First-principles data

We ran DFT (r2SCAN) on TlAgNpS3 [Cmcm] and found that its cell volume is 600.2 Å³ and its number of formula units Z is 4.
We ran DFT (LDA) on CsCl-type LuIr and found that its cell volume is 35.32 Å³ and its number of formula units Z is 1.
When Mo2NiB2 [Immm] is calculated with DFT (r2SCAN), the unit cell volume is 102.2 Å³, the number of atoms in the cell is 10 and the volume per atom is 10.22 Å³.
When InAl2P3 [Imm2] is calculated with DFT-PBEsol, the conventional cell volume is 263.2 Å³ and the number of formula units Z is 2.
When SrCaCdAsSb [Cmc21] is calculated with SevenNet-0+D3(BJ) (machine-learned potential), the conventional cell volume is 565.4 Å³ and the number of atoms in the cell is 20.
We ran rVV10 on La3YO4Br2I2 [I4mm] and found that its cell volume is 573.8 Å³ and its number of atoms in the cell is 24.
When LiAgBeAl2S5 [P21] is calculated with r²SCANh, the conventional cell volume is 763.6 Å³, the number of atoms in the cell is 40 and the volume per atom is 19.09 Å³.
When Cs2Cd3Te4 [P42/mcm] is calculated with r²SCAN+rVV10, the unit cell volume (Z = 2) is 673.2 Å³.
We ran r²SCAN+rVV10 on alpha-Al and found that its conventional cell volume (4 atoms) is 63.27 Å³.
We ran HSE06+D3 on Pb2P2Se6 [P21/c] and found that its volume of the unit cell is 494.2 Å³ and its number of atoms in the cell is 20.
We ran DFT-PBEsol on HfMoN2 [P-6m2] and found that its unit cell volume is 42.35 Å³ and its number of atoms in the cell is 4.
When 2H-ZnS is calculated with PET-OMAD-S (machine-learned potential), the volume of the conventional unit cell (Z = 2) is 76.91 Å³.
We ran DFT (r2SCAN) on Mn31MoN32 [I4/mmm] and found that its unit cell volume is 1181 Å³ and its number of formula units Z is 2.
We ran DFT-PBEsol on Pt2Mg3 [C2/m] and found that its conventional cell volume (10 atoms) is 182.5 Å³ and its volume per atom is 18.25 Å³.
When AgBiP2Se6 [R3] is calculated with r²SCAN+rVV10, the unit-cell volume (hexagonal axes) is 769.8 Å³ and the number of atoms in the cell is 30.
When marcasite-type RuSb2 [Pnnm] is calculated with DFT-PBEsol, the unit-cell volume (Z = 2) is 126.0 Å³.